First-principles data

formula & space group & theory & result \\
\hline
Ca-Pt-In compound CaPtIn$_4$ & Cmcm & r²SCAN & worst-axis ρ$_{0λ}$ 23.3 ×10⁻¹⁶ Ω m² \\
Cu-Zn compound Cu$_5$Zn$_6$ & Immm & r²SCAN & worst-axis ρ$_{0λ}$ 9.48 ×10⁻¹⁶ Ω m² \\
Dy-Cu-In compound Dy$_2$Cu$_2$In & P4/mbm & r²SCAN & worst-axis ρ$_{0λ}$ 18.4 ×10⁻¹⁶ Ω m² \\
Y-Sc-Ru compound YSc$_3$Ru$_2$ & P4/mmm & r²SCAN & worst-axis ρ$_{0λ}$ 17.9 ×10⁻¹⁶ Ω m²; degree of transport spin polarisation 4 % \\
Mo-Cr-Ir compound MoCrIr$_6$ & P$\bar{6}$m2 & r²SCAN & worst-axis ρ$_{0λ}$ 10.6 ×10⁻¹⁶ Ω m²; degree of transport spin polarisation 19 % \\
Cu-Zn compound Cu$_2$Zn$_3$ & Fdd2 & r²SCAN & worst-axis ρ$_{0λ}$ 13.6 ×10⁻¹⁶ Ω m² \\
Tl$_2$Mo$_9$S$_{11}$ (thallium molybdenum sulfide) & R$\bar{3}$ & r²SCAN & worst-axis ρ$_{0λ}$ 215 ×10⁻¹⁶ Ω m²; degree of transport spin polarisation 8 % \\
Ag-Zn-Ga compound Ag$_2$Zn$_5$Ga$_4$ & C2/m & r²SCAN & worst-axis ρ$_{0λ}$ 17.7 ×10⁻¹⁶ Ω m² \\
Ti-Cu-Bi compound Ti$_6$CuBi$_2$ & P$\bar{6}$2m & r²SCAN & worst-axis ρ$_{0λ}$ 77.7 ×10⁻¹⁶ Ω m² \\
CaNiTa$_2$N$_4$ (calcium nickel tantalum nitride) & Cmcm & r²SCAN & worst-axis ρ$_{0λ}$ 116 ×10⁻¹⁶ Ω m² \\
Ni$_6$AlAs (nickel aluminum arsenide) & P4/mmm & r²SCAN & worst-axis ρ$_{0λ}$ 22.8 ×10⁻¹⁶ Ω m²; degree of transport spin polarisation 11 % \\
Ca$_2$Rh$_4$Sn$_3$Sb (calcium rhodium tin antimonide) & P$\bar{4}$m2 & r²SCAN & worst-axis ρ$_{0λ}$ 37.9 ×10⁻¹⁶ Ω m² \\
Ni$_3$VSe$_2$S$_2$ & Cmm2 & r²SCAN & worst-axis ρ$_{0λ}$ 65.4 ×10⁻¹⁶ Ω m²; degree of transport spin polarisation -57 % \\
Mg2RuZn & Imm2 & r²SCAN & worst-axis ρ$_{0λ}$ 17.6 ×10⁻¹⁶ Ω m² \\
Hf2Pd2Al & P4/mbm & r²SCAN & worst-axis ρ$_{0λ}$ 29.6 ×10⁻¹⁶ Ω m² \\
Fe-Ir-Pt compound Fe$_3$IrPt$_4$ & Pmma & r²SCAN & worst-axis ρ$_{0λ}$ 20.2 ×10⁻¹⁶ Ω m²; degree of transport spin polarisation 29 % \\
Ba-Cu-Au-Al compound Ba$_2$CuAu$_3$Al$_4$ & P$\bar{4}$m2 & r²SCAN & worst-axis ρ$_{0λ}$ 30.3 ×10⁻¹⁶ Ω m² \\
La-Pd-Pt compound La$_2$Pd$_2$Pt & Immm & r²SCAN & worst-axis ρ$_{0λ}$ 22.3 ×10⁻¹⁶ Ω m² \\
Ba$_8$Se$_3$S$_4$ & C2/m & r²SCAN+rVV10 & worst-axis ρ$_{0λ}$ 56.1 ×10⁻¹⁶ Ω m²; degree of transport spin polarisation -5 % \\
Fe$_3$Si (triiron silicide) & P6$_3$/mmc & r²SCAN & worst-axis ρ$_{0λ}$ 14.4 ×10⁻¹⁶ Ω m²; degree of transport spin polarisation 70 % \\
La2RuPt3Ga4 & P-4m2 & r²SCAN & worst-axis ρ$_{0λ}$ 33.0 ×10⁻¹⁶ Ω m² \\
Nb$_2$PtSi$_2$ (niobium platinum silicide) & C2/m & r²SCAN & worst-axis ρ$_{0λ}$ 64.7 ×10⁻¹⁶ Ω m² \\
Y3WB7 & Cmcm & r²SCAN & worst-axis ρ$_{0λ}$ 87.7 ×10⁻¹⁶ Ω m² \\
Ru-Ga compound RuGa & C2/m & r²SCAN & worst-axis ρ$_{0λ}$ 26.2 ×10⁻¹⁶ Ω m² \\